{"formula": "Fr2B2S5", "sg": "Cmcm", "xc": "r²SCAN+rVV10", "average Bader volume of Fr [Å^3]": 44.3, "average Bader volume of B [Å^3]": 4.9, "average Bader volume of S [Å^3]": 35.3}
{"formula": "Co8BC3", "sg": "C2/m", "case": "FM", "xc": "PBEsol", "average volume per atom [Å3/atom]": 8.9}
{"formula": "K2BaPb4", "sg": "C2/c", "xc": "r2SCAN", "average Bader volume of K [Å^3]": 24.8, "average Bader volume of Ba [Å^3]": 32.3, "average Bader volume of Pb [Å^3]": 46.3}
{"formula": "MoWPt4Pd4", "sg": "P21/m", "case": "2 + 2 superlattice", "xc": "MACE-MPA-0 (machine-learned potential)", "bulk modulus [GPa]": 252}
{"formula": "Sc2InTe4", "sg": "Cmcm", "xc": "r²SCAN+rVV10", "Drude plasma energy ħΩ_p [eV]": 1.52, "square root of the mean-square Fermi velocity [×10⁵ m/s]": 3.85, "ρ·λ [×10⁻¹⁶ Ω m²]": 83.7, "minimum plasma frequency [eV]": 0.73, "maximum plasma energy ħω_p [eV]": 2.30, "resistivity × MFP along the best axis [×10⁻¹⁶ Ω m²]": 36.1}
{"formula": "Rb6Au2OF", "sg": "R-3m", "xc": "r²SCAN+rVV10", "bulk resistivity times mean free path along the axis where the product is largest [×10⁻¹⁶ Ω m²]": 116}
{"formula": "MgSc2HfO6", "sg": "R3", "xc": "PBEsol", "average volume per atom [Å3/atom]": 11.5}
{"formula": "Ta2Cr3Co", "sg": "R-3m", "xc": "r2SCAN", "average Bader volume of Ta [Å^3]": 15.2, "average Bader volume of Cr [Å^3]": 12.3, "average Bader volume of Co [Å^3]": 13.6}